Simulation summary

NbNiGe (niobium nickel germanide) (Pnma)
functional: r²SCAN
permittivity at 633 nm (ε1): 6.5
permittivity at 633 nm (ε2): 23

GeO (Pca21), native oxygen interstitial (O_i)
functional: DD-RSH-CAM
remark: further charges may be stable
transition level above valence band (0/-2): 1.95 eV
transition level below conduction band (0/-2): 1.29 eV

MgZr(PO4)2·4H2O (P-1)
functional: r²SCAN
highest phonon frequency: 3774 cm-1
highest longitudinal phonon frequency at gamma: 3774 cm-1
mean phonon frequency: 873 cm-1
Debye temperature of the mean phonon frequency: 1675 K
widest phonon gap: 1430 cm-1
zero point energy: 162.4 meV/atom

orthorhombic BaTiO3(010)/tetragonal Si3Ge(112) [diamond structure (110)]
functional: r2SCAN+rVV10
work of separation: 1.83 J/m²
shortest distance across: 1.69 Å
interface dipole: -1.33 eV

CrSnSe3 (chromium tin selenide) (R-3)
functional: r²SCAN
bulk modulus: 64 GPa

TaNbCu3Al3 intermetallic (P4mm)
functional: r²SCAN
lattice constant a: 3.844 Å
lattice constant c: 7.925 Å

Sr3ZnPtO6 (strontium zinc platinum oxide) (R-3c), lithium substitutional on strontium (Li_Sr), in the growth environment that most promotes this defect
functional: r2SCAN with HSE06 band edges
remark: further charges may be stable
formation energy with Fermi level in mid gap: 0.27 eV

NbP (niobium phosphide) (I41md), calcium dissolved at low concentration
functional: r²SCAN
remark: it replaces Nb; with a chemical potential of -2.11 eV for the replaced atom
heat of solution from its element: 0.50 eV

SrBiF7 (strontium bismuth fluoride) (P21/m), electron carriers
functional: HSE06 + spin-orbit coupling
highest power factor over relaxation time (300 K): 3.7 ×10¹⁰ W/(m K² s)
highest power factor over relaxation time (600 K): 9.4 ×10¹⁰ W/(m K² s)
highest power factor over relaxation time (900 K): 14 ×10¹⁰ W/(m K² s)

Ti2GaC (R3m)
functional: HSE
calculated band gap: 0.0 eV

MgScZnPt (P4mm)
functional: GGA-PBEsol
elastic constant C33: 101.8 GPa
elastic constant C44: 62.36 GPa
Drude plasma energy (mean over directions): 5.567 eV
Drude plasma energy (in the basal plane): 5.560 eV
Drude plasma energy (along c): 5.582 eV
resistivity times mean free path, ρλ (mean over directions): 10.53 10⁻¹⁶ Ω m²

BaLaAuTe3 (barium lanthanum gold telluride) (P21/m)
functional: r2SCAN+rVV10
band centre from the valence band top (filled shells, Au 5d): -3.89 eV
electrons per atom (filled shells, Te 5s): 1.8
band centre from the valence band top (filled shells, Te 5s): -10.76 eV
electrons per atom (filled shells, Te 5p): 4.8
band centre from the valence band top (filled shells, Te 5p): -2.27 eV

BaAgSb (barium silver antimonide) (P63/mmc), electron carriers
functional: r2SCAN + spin-orbit coupling
remark: The undoped crystal's own electrons and holes change the coefficient by 10 μV/K or more up to 10¹⁸ per cm³ at 300 K, up to 10¹⁹ at 600 K and up to 10²⁰ at 900 K, and the second set's often at heavier doping and lower temperature too. Those values, of which some even have their sign reversed, hang on the gap, and on giving electrons and holes the same relaxation time. r2SCAN usually makes a gap too narrow. HSE06 gives these bands a gap of 0.33 eV
Seebeck coefficient at 600 K (doping 1e+18 per cm³): -7 μV/K
Seebeck coefficient at 600 K (doping 1e+19 per cm³): -187 μV/K
Seebeck coefficient at 600 K (doping 1e+20 per cm³): -202 μV/K
Seebeck coefficient at 600 K (doping 1e+21 per cm³): -88 μV/K

PbCsAsO4 (P21/m)
functional: HSE
calculated least direct gap: 4.78 eV
calculated band gap with spin-orbit coupling: 4.51 eV
calculated least direct gap with spin-orbit coupling: 4.56 eV

ZrSi2/6H-SiC(0001) interface
functional: r2SCAN with HSE06 band edges
remark: this method failed its lab check
electron barrier: 1.17 eV
hole barrier: 1.74 eV

tetragonal Cu2CdGeTe4(110)/cubic Cu2O(110) heterointerface
functional: r2SCAN+rVV10 with HSE06 band edges
conduction offset (film less substrate): -0.90 eV